At the r2SCAN meta-GGA level, Ba$_{2}$Cu$_{6}$As$_{3}$ (C2/m) shows a total magnetic moment of 0.00 μB/formula unit. According to r2SCAN meta-GGA, P3-NaVS$_{2}$ has a total spin moment of 0.00 μB per formula unit. At the GGA-PBEsol level, CrMnSe$_{4}$ (C2/m) shows a magnetic moment of 5.24 μB/formula unit. According to r2SCAN meta-GGA, Al$_{3}$Cr$_{4}$TiO$_{12}$ (R-3) has a magnetic moment per formula unit of 0.00 μB. According to HSE12s, Cs$_{2}$CuAgCrTe$_{4}$ (Cm) (remark: another spin order may be lower) has a magnetic moment per formula unit of 2.63 μB. According to r2SCAN meta-GGA, Zn$_{2}$(C$_{2}$H$_{8}$N$_{2}$)(HPO$_{3}$)$_{2}$ (P2$_{1}$/c) has a total spin moment of 0.00 μB per formula unit. At the r2SCAN+rVV10 level, Tl$_{2}$PtSnS$_{4}$ (I4/mcm) shows a total spin moment of 0.00 μB per formula unit. At the r2SCAN meta-GGA level, Ru4AlGe3 (Pmmm) shows a net magnetic moment per f.u. of 0.00 μB. At the r2SCAN meta-GGA level, K2NaAlF6 (Fm-3m) shows a magnetic moment per formula unit of 0.00 μB. According to r2SCAN meta-GGA, ScMn6Sn6 (P6/mmm) (remark: the magnetic order is undecided) has a total spin moment of 0.00 μB per formula unit. At the GGA-PBE level, CdFe$_{2}$F$_{6}$ (C2/m) shows a magnetic moment per formula unit of 0.00 μB. According to r2SCAN+rVV10, RhSiTe3 (R-3) has a net magnetic moment of 0.00 μB per formula unit. According to r2SCAN meta-GGA, Cs$_{2}$Ti$_{6}$O$_{6}$N$_{3}$ (P2$_{1}$/c) has a magnetic moment per formula unit of 0.00 μB. At the r2SCAN meta-GGA level, InSnTaS6 (P312) shows a net magnetic moment per f.u. of 0.00 μB. At the HSE06 hybrid DFT level, InWO$_{4}$ (Cmmm) (remark: the magnetic order is undecided) shows a magnetic moment per formula unit of 1.00 μB. According to r2SCAN meta-GGA, Li2GaAlTe4 (I-4) has a magnetic moment of 0.00 μB per formula unit. At the r2SCAN meta-GGA level, Dy4IrAl (F-43m) (remark: 4f moments left out) shows a magnetic moment of 0.00 μB/formula unit. According to r2SCAN meta-GGA, Y$_{4}$MgGeSi$_{2}$ (I4/mcm) (remark: the magnetic order is undecided) has a M$_{tot}$ of 0.71 μB per formula unit. According to r2SCAN+rVV10, RaPdH2 (P4/mmm) has a net moment of 0.00 μB/formula unit. At the r2SCAN meta-GGA level, RbBaZrNbO$_{6}$ (P4/nmm) shows a net magnetic moment per f.u. of 0.00 μB. According to r2SCAN meta-GGA, Nb$_{3}$WIr$_{2}$Pt$_{6}$ (C2) has a total magnetic moment of 0.00 μB/formula unit. According to r2SCAN meta-GGA, LaRhPdGe$_{2}$ (P4/nmm) has a total magnetic moment of 0.00 μB/formula unit. At the r2SCAN meta-GGA level, Bi2SiO5 (C2/c) shows a total spin moment of 0.00 μB per formula unit. According to r2SCAN meta-GGA, Na2AgCl3 (I4/mmm) has a net magnetic moment of 0.00 μB per formula unit. According to r2SCAN meta-GGA, Al$_{3}$BC (P6$_{3}$/mmc) has a M$_{tot}$ of 0.00 μB per formula unit. At the HSE06 hybrid DFT level, Cd$_{2}$InTaN$_{4}$ (I-4) shows a net magnetic moment of 0.00 μB per formula unit. At the r2SCAN+rVV10 level, KPdAlBr$_{6}$ (P2$_{1}$/m) shows a magnetic moment of 0.00 μB/formula unit. At the r2SCANh level, Li16Tl15Zn16MnS32 (P1) (remark: the magnetic order is undecided) shows a total spin moment of 6.00 μB/formula unit. At the r2SCAN meta-GGA level, TlRhO$_{3}$ (Cmcm) shows a total magnetic moment per formula unit of 0.00 μB. At the r2SCAN meta-GGA level, Mn$_{3}$Ge (P6$_{3}$/mmc) shows a total magnetic moment of 10.55 μB/formula unit. At the r2SCAN+U level, Gd$_{7}$InV$_{8}$F$_{48}$ (Fm-3m) (remark: the magnetic order is undecided) shows a net magnetic moment of 33.00 μB/formula unit. According to r2SCAN meta-GGA, KCdCl$_{3}$ (Pnma) has a magnetic moment of 0.00 μB per formula unit.